- CaBiO3 [R3], (11-20) face, 2 O termination above O and, on the other side, O termination above O and O: DFT (r2SCAN) average surface energy of the two slab faces 0.83 J/m2, onset of empty surface states below the bulk CB edge 0.19 eV, average tensile surface stress (τ_11 + τ_22)/2 0.8 N/m
- NaNd3GeS7 [P63], (0001) surface, ending in Ge over 3 S (out of NaS3) and 3 S and, on the other side, ending in Na (out of NaS3) over S, 3 Nd, 3 S, NaS3 and S: DFT (r2SCAN) average surface energy of the two slab faces 0.84 J/m2, average tensile surface stress (τ_11 + τ_22)/2 1.1 N/m
- Ag3InAl2Se6 [I-4], (105) face, Ag termination above AgSe and, on the other side, InSe termination above Se: r2SCAN+rVV10 average surface energy of the two slab faces 0.54 J/m2, energy of filled surface states above the top of the valence band 0.32 eV, average tensile surface stress (τ_11 + τ_22)/2 0.3 N/m
- Zr6Pd7Al16 [Fm-3m], (110) face, Zr2Pd3Al8 termination above 2 Al and, on the other side, 2 Al termination above 2 Zr: DFT (r2SCAN) average surface energy of the two slab faces 1.74 J/m2, average tensile surface stress (τ_11 + τ_22)/2 2.3 N/m
- BiZnO3 [R3], (01-12) face, O termination above O and BiZn and, on the other side, 2 O termination above Bi: DFT (r2SCAN) average surface energy of the two slab faces 0.49 J/m2, average tensile surface stress (τ_11 + τ_22)/2 1.4 N/m
- ordered Ba0.5Ca0.5O2 [P-1], (001) face, half a plane of O termination above Ba and, on the other side, half a plane of O termination above CaO2: DFT (r2SCAN) average surface energy of the two slab faces 0.66 J/m2, energy of filled surface states above the top of the valence band 0.50 eV, average tensile surface stress (τ_11 + τ_22)/2 0.4 N/m